Simulation summary

When SnZr$_{16}$Pb$_{15}$O$_{48}$ (Imm2, orthorhombic) is calculated with DFT-HSE06 (remark: with spin-orbit coupling), the energy relative to competing phases is 79 meV/atom.